## CaPd5 (space group P6/mmm)
r²SCAN+rVV10 results
unit cell volume: 105.9 Å³
number of atoms in the cell: 6